Calculated properties

1. P21/m TaSe3(001) on Pna21 BiInO3(010): r2SCAN+rVV10 shortest distance across the interface 1.89 angstrom, interface dipole (ID) 1.59 eV
2. intermetallic InSnBi in F-43m, No. 216: HSEsol (remark: doubtful) density of states within about 0.4 eV of the Fermi energy 0.211 states/eV per atom